Computed values

Sc₆FeAs₂ (space group P6̄2m) by r2SCAN meta-GGA -> real part of the dielectric function at 633 nm 1.7, imaginary part of the relative permittivity at 633 nm 14